crystal & space group & theory & E$_f$ [eV atom⁻¹] \\
\hline
cobalt digermanide & Fm$\bar{3}$m & SCAN+rVV10 & -0.2 \\
V$_3$O$_4$ & P2/c & r²SCAN & -2.5 \\
AmAg$_3$F$_7$ & Cm & r²SCAN & -2.2 \\
ThCr2Si2-type SrCo2Si2 & I4/mmm & PBEsol & -0.6 \\
perovskite gadolinium manganite & - & HSEsol & -2.9 \\
TiCu$_2$Ru & F$\bar{4}$3m & HSE06 & -0.1 \\
La2AuZnGe2 & Pmm2 & r²SCAN & -0.9 \\
Ta3NbW2Mo2 & Pmm2 & PET-OMat-S (machine-learned potential) & -0.1 \\
Sn3GeSi8 & Cm & PET-OMat-S (machine-learned potential) & 0.2 \\
CeLiClF$_4$ & C2/m & r²SCAN & -3.4 \\
PtNiTa$_6$ & Pm$\bar{3}$ & PET-OMat-S (machine-learned potential) & -0.3 \\
ZnCd$_2$S$_2$Te & P3m1 & r²SCAN & -0.7 \\